Calculated properties

Cs2LiCo(CN)6 in Fm-3m was studied in r²SCAN, where its electron effective mass equals 18.00 electron masses.
The (100) surface plane of CoNiSi4 in P4/mmm (top layer NiSi2, then CoSi2) was studied in r²SCAN, where its work function equals 5.00 eV.
Ti4VS8 in C2/m was studied in r²SCAN, where its plasma frequency equals 2.27 eV, its rms Fermi velocity equals 3.00 ×10⁵ m/s, its resistivity times mean free path equals 29.3 ×10⁻¹⁶ Ω m², its lowest plasma frequency equals 0.73 eV, its highest plasma frequency equals 2.86 eV and its resistivity times mean free path along best axis equals 18.4 ×10⁻¹⁶ Ω m².
Within HISS, the (0001) surface plane of Fe3Ni in R-3m (6.5 Å film) is found to have a magnetic moment of 2.46 μB per atom.
Within r²SCAN, ScAlPAs in P3m1 is found to have an electron effective mass of 0.77 electron masses.
ordered ZnIn0.5Al0.5 in R-3m was studied in r²SCAN, where its electrons per atom (filled shells, Zn 3d) equals 10, its band centre from the Fermi level (filled shells, Zn 3d) equals -7.84 eV, its electrons per atom (filled shells, In 5s) equals 1.3, its band centre from the Fermi level (filled shells, In 5s) equals -5.51 eV, its electrons per atom (filled shells, In 5p) equals 2.5 and its band centre from the Fermi level (filled shells, In 5p) equals -4.01 eV.
Within r²SCAN, CuCoPtS4 in Imma is found to have a quadrupole coupling size (Co) of 34.3 MHz and a highest NQR line (Co) of 7.27 MHz.
BaYMg17 in R3m was studied in r²SCAN, where its field gradient Vzz (Ba) equals -0.70 ×10²¹ V/m², its field gradient's asymmetry (Ba) equals 0.00, its quadrupole coupling size (Ba) equals 3.97 MHz, its highest NQR line (Ba) equals 1.99 MHz, its field gradient Vzz (Y) equals 0.05 ×10²¹ V/m² and its field gradient's asymmetry (Y) equals 0.00.
BaSr3Ir in Cmcm was studied in r2SCAN+rVV10, where its formation energy equals -0.14 eV per atom.
Within r²SCAN, RbAuF6 in R-3 is found to have a bulk over shear modulus of 1.94, a longitudinal sound speed of 2.43 km/s, a transverse sound speed of 1.34 km/s, a mean sound speed of 1.50 km/s, a Debye temperature of 177 K and a minimum lattice thermal conductivity of 0.45 W/(m K).
Within r2SCAN+U, FeOF (iron oxyfluoride) in P42/m is found to have a bulk modulus of 147 GPa.
Within r²SCAN, LaAg4Sn in F-43m is found to have a unscreened plasma energy of free electrons of 4.10 eV, a lowest plasmon of 9.67 eV, a plasmonic quality −ε1/ε2 at 633 nm of 0.41, a sunlight absorbed by an opaque piece of 36 %, a daylight through a 10 nm film of 17 % and a mean interband ε2 from 800 to 2500 nm of 28.
ScZrFeSi2 in C2/m was studied in r²SCAN, where its shear modulus equals 86.4 GPa, its Young's modulus equals 211 GPa, its Poisson ratio equals 0.22, its density equals 5.01 g/cm³, its hydrostatic bulk modulus equals 127 GPa and its universal anisotropy index equals 0.18.
Within BSE on r2SCAN, AgMg2AlS4 in Pmn21 (element: S) is found to have a depth of the S K edge's first peak under the conduction band by the Bethe-Salpeter equation of -0.8 eV and a linear dichroism of the S K edge of 0.12 Mb.
Within r2SCAN+rVV10, KAg2InCl6 in R3 is found to have an energy above hull of 35 meV/atom, a cohesive energy of 3.08 eV/atom and a density of 3.77 g/cm³.
Within r²SCAN, Ir4AlB3 in Pmmm is found to have a formation energy of -0.39 eV per atom.
The (101) surface plane of TmHgO in P4/nmm was studied in r²SCAN, where its surface energy equals 0.93 J/m².
Within r²SCAN, the (100) surface plane of Mg10Ir19B16 in I-43m (top layer a half layer of B, then Mg) is found to have a work function of 4.48 eV.
Conduction-band electrons in WO(P2O7) in Pnma was studied in r2SCAN with spin–orbit coupling, where its highest power factor over relaxation time (300 K) equals 31 ×10¹⁰ W/(m K² s), its highest power factor over relaxation time (600 K) equals 44 ×10¹⁰ W/(m K² s) and its highest power factor over relaxation time (900 K) equals 50 ×10¹⁰ W/(m K² s).
Within r2SCAN+rVV10, the (10-11) surface plane of InSn3Sb in R3m is found to have a surface energy of 0.74 J/m².
Within r²SCAN, ordered Ba0.5Ca0.5F2 in P4/mmm is found to have a hole mass (in the ab plane) of 3.7 m_e and a hole mass (along c) of 2.0 m_e.
ErCrTeO6 in P-31c (at 300 K) was studied in r2SCAN+U, where its frequency below which heat is carried in 100 nm grains (50%) equals 91 cm-1 and its frequency below which heat is carried in 100 nm grains (90%) equals 309 cm-1.
Within r2SCAN with HSE06 band edges, the point defect V_O in Zn2SiO4 (zinc silicate) in I-42d (in the growth that favours it most) (remark: further charges may be stable) is found to have a formation energy with Fermi level at valence band top (charge +2) of -3.63 eV, a formation energy with Fermi level at valence band top (charge +1) of -0.28 eV and a formation energy with Fermi level at valence band top (charge 0) of 1.99 eV.
Within r²SCAN, W2Pd3Pt in Pmm2 is found to have a colour CIELAB (L*) of 80, a colour CIELAB (a*) of 2, a colour CIELAB (b*) of 0.00 and a colour CIELAB (C*) of 2.
BaAg2SiTe2Se2 in C2 was studied in r2SCAN+rVV10, where its volume equals 28.5 Å³ per atom.
Within r²SCAN, SrLaMg2 in P4/mmm is found to have a wavelength (dip in reflectance) of 450 nm and a reflectance (dip in reflectance) of 46 %.
Within r2SCAN+rVV10, C10H18CoN2O8 in P21/c is found to have a field gradient Vzz (N) of -7.24 ×10²¹ V/m², a field gradient's asymmetry (N) of 0.09, a quadrupole coupling size (N) of 3.58 MHz, a highest NQR line (N) of 2.77 MHz, a field gradient Vzz (Co) of 11.1 ×10²¹ V/m² and a field gradient's asymmetry (Co) of 0.63.
Valence-band holes in PbZrO3 (lead zirconate) in R-3c was studied in HSE06 with spin–orbit coupling, where its Seebeck coefficient at 600 K (doping 1e+18 per cm³) equals 648 μV/K, its Seebeck coefficient at 600 K (doping 1e+19 per cm³) equals 450 μV/K, its Seebeck coefficient at 600 K (doping 1e+20 per cm³) equals 258 μV/K and its Seebeck coefficient at 600 K (doping 1e+21 per cm³) equals 100 μV/K.
NbOCl2 in C2/m was studied in r2SCAN+rVV10, where its nearest neighbours (Nb–O) equals 1.92 Å and its nearest neighbours (Nb–Cl) equals 2.43 Å.
Al vacancy in Ca2Al2Sn2O9 in Pbcn was studied in r2SCAN with HSE06 band edges (remark: further charges may be stable), where its transition level above valence band (0/-2) equals 2.65 eV, its transition level below conduction band (0/-2) equals 2.18 eV, its transition level above valence band (-2/-3) equals 3.20 eV and its transition level below conduction band (-2/-3) equals 1.64 eV.
Within r²SCAN, AgTiNbO5 in P21/c is found to have a density of 4.98 g/cm³, an energy above competing phases of 12 meV/atom and a cohesive energy of 6.07 eV/atom.
LiCa2SiN3 in P21/c was studied in r²SCAN, where its highest phonon frequency equals 949 cm-1, its highest longitudinal phonon frequency at gamma equals 949 cm-1, its mean phonon frequency equals 404 cm-1, its Debye temperature of the mean phonon frequency equals 775 K, its widest phonon gap equals 40 cm-1 and its zero point energy equals 75.2 meV/atom.